First-principles data

DFT-r2SCAN predicts that Al2Au2Dy (space group P4/nmm) has a ρλ along the worst axis of 18.5 ×10⁻¹⁶ Ω m².
r2SCAN+DMFT at 600 K predicts that Fe4MnN5 (space group I4/m) has a magnetic-ion contribution to the states at the poorer edge of the DMFT gap (0 if there is no gap or a wide band sets it) of 0.00 %.
DFT-r2SCAN gives ordered TlCd0.5Zn0.5F3 (space group P4/mmm) an energy separation ΔE to the next valence band of 0.06 eV.
DD-r2SCANH with spin-orbit coupling predicts that ordered Ba0.5Ca0.5ZrO3 (space group Imm2) has a calculated bandgap energy of 6.22 eV.
r2SCAN+rVV10 shifted to the HSE06 gap gives SrCaCdBiAs (space group Cmc21) a RI at 589 nm (along a) of 3.81, a RI at 589 nm (along b) of 4.33 and a refractive index nc at 589 nm of 3.86.
r2SCAN+rVV10 predicts that YbTl3Cl6 (space group P2_1/c) has an Yb spin moment magnitude (with SOC) of 0.77 Bohr magnetons.
DFT-HSE06 gives Zn2Si2PSb2As (space group C2) (+3% biaxial strain in the (001) plane) a calculated Eg (direct) of 0.852 eV, a strain energy of 16.25 meV/atom and a ⟨σ∥⟩ (tension positive) of 3.623 GPa.
DFT-HSE06 gives MgLaCu2 (space group Fm-3m) (+3.6% biaxial strain in the (111) plane) a mean density of states in a window of roughly ±0.2 eV centred on EF of 0.672 states/eV per atom, a Fermi velocity averaged over the Fermi surface of 4.498 10⁵ m/s and a ⟨σ∥⟩ (tension positive) of 2.318 GPa.
r2SCAN and r2SCAN+rVV10 gives GeTaF7 (space group P2_1) an ε(0) of 13.4.
r2SCAN with HSE06 band edges predicts that In on Cd's site in MgCd7O8 (space group P3m1) (site 1b at 1/3 2/3 0.49) (remark: Its formation energy is below zero at every Fermi level, so either the crystal takes up this defect in bulk, or a competing phase that would limit it isn't listed) has a (0/+1) defect level above the top of the valence band of 1.44 eV and a (0/+1) defect level below the bottom of the conduction band of 0.02 eV.
r2SCAN+D3(BJ) predicts that Al2B4N3As3 (space group Amm2) (with the lattice vectors of Ga2B4N3As3) has a calculated Eg (direct) of 1.144 eV.
DFT-r2SCAN gives BiZnPd2 (space group P4/mmm) a CIELAB lightness L* of 83, an a* coordinate in CIELAB color space of 3, a b* of 3 and a C*ab of 4.